First-principles data

compound & space group & method & magnetic moment [μB per formula unit] \\
\hline
VReO$_6$ & Pc, No. 7 & r²SCAN+rVV10 & 0.00 \\